Calculated properties

| Crystal | Space group | Method | Constant-volume heat capacity at 50 K [J/(mol K)] | Constant-volume heat capacity at 100 K [J/(mol K)] | Constant-volume heat capacity at 200 K [J/(mol K)] | Constant-volume heat capacity at 298 K [J/(mol K)] | Constant-volume heat capacity at 600 K [J/(mol K)] | Constant-volume heat capacity at 1000 K [J/(mol K)] | measured |
|---|---|---|---|---|---|---|---|---|---|
| Cr1 Fe1 Ir1 O6 | P$\bar{3}$1c, No. 163 | r2SCAN+U | 18.9 | 59.4 | 127.8 | 167.4 | 207.0 | 217.8 | - |
| kotoite-type Cd$_3$(BO$_3$)$_2$ | - | r²SCAN | 42 | 94 | 155 | 190 | 240 | 260 | - |
| As1 Ba1 F1 | Cmcm, No. 63 | r2SCAN+rVV10 | 27.6 | 51.3 | 66.9 | 71.1 | 73.8 | 74.4 | - |
| Li3 S3 Sb1 | Pna2$_1$, No. 33 | r²SCAN | 36.4 | 83.3 | 136.5 | 154.7 | 169.4 | 172.9 | - |
| Ca2 Mn1 O6 Sb1 | P$\bar{1}$, No. 2 | r2SCAN+U | 21 | 75 | 154 | 194 | 233 | 243 | - |
| Mo1 O7 Te2 | P2$_1$/c, No. 14 | r²SCAN | 39 | 88 | 152 | 188 | 228 | 241 | - |
| O3 Sr1 Zn2 | Immm, No. 71 | r²SCAN | 24.6 | 65.4 | 109.2 | 127.8 | 143.4 | 147.0 | - |
| In1 Se1 | Pnnm, No. 58 | r2SCAN+rVV10 | 21.8 | 37.4 | 46.0 | 48.0 | 49.4 | 49.8 | In1 Se1 (phase not stated): heat capacity = 49.8 J/(mol K) (powder, 298.15 K, average of two measurements) |
| MgAlCrO$_4$ spinel | Imma, No. 74 | r2SCAN+U | 4.9 | 25.9 | 82.6 | 119.0 | 157.5 | 168.0 | - |
| Cl11 Hg5 Tl1 | C2/m, No. 12 | r2SCAN+rVV10 | 224 | 318 | 384 | 405 | 418 | 422 | - |
| S1 Se4 Sr5 | I4/mmm, No. 139 | r2SCAN+rVV10 | 98 | 188 | 231 | 241 | 247 | 249 | - |
| cubic Gd$_2$O$_3$ | - | r²SCAN | 19.5 | 48.0 | 87.0 | 104.0 | 119.0 | 122.5 | heat capacity = 105.5 J/(mol K) (298.15 K) |
| Au1 Cu1 O4 Y2 | P$\bar{6}$m2, No. 187 | r²SCAN | 45.6 | 84.8 | 136.8 | 163.2 | 188.8 | 195.2 | - |
| Li4Be3(PO4)3Cl | P-43n | r²SCAN | 32 | 108 | 253 | 350 | 488 | 538 | - |
| K1 Nd1 S2 | R$\bar{3}$m, No. 166 | r2SCAN+rVV10 | 28.4 | 63.2 | 87.6 | 94.0 | 98.4 | 99.2 | - |
| Fe1 K3 O2 | P4$_1$2$_1$2, No. 92 | r²SCAN | 53.4 | 98.4 | 125.4 | 135.0 | 145.2 | 147.6 | - |
| α-SnO | P4/nmm | r2SCAN+rVV10 | 11.2 | 23.2 | 37.2 | 43.0 | 48.0 | 49.2 | heat capacity = 44.3 J/(mol K) (tetragonal, 298 K) |
| Li10 O10 Pb1 Si2 | C2/m, No. 12 | r²SCAN | 44 | 129 | 297 | 398 | 515 | 552 | - |
| Cd2GeP4 | Pnma | r²SCAN | 46.9 | 90.3 | 137.9 | 155.4 | 169.4 | 172.9 | - |
| As6 Ir7 Mg4 | Im$\bar{3}$m, No. 229 | r²SCAN | 124 | 267 | 371 | 398 | 418 | 422 | - |
| In2 S3 Se1 Zn1 | P1, No. 1 | r2SCAN+rVV10 | 53.9 | 101.5 | 146.3 | 160.3 | 170.8 | 173.6 | - |
| B7 F1 Mg3 O13 | R3c, No. 161 | r²SCAN | 14 | 77 | 211 | 314 | 480 | 550 | - |
| Br4 Cl1 Cs5 | Immm, No. 71 | r2SCAN+rVV10 | 184 | 230 | 244 | 247 | 249 | 249 | - |
| ZnMnTi(PO4)3 | Cc | r2SCAN+U | 47 | 119 | 227 | 295 | 389 | 425 | - |